DFT results

formula	symmetry	method	γ_RPA [J/m²]
NdB₆	Pm-3m, No. 221	RPA on RPBE's orbitals, for r2SCAN's lowest face	1.74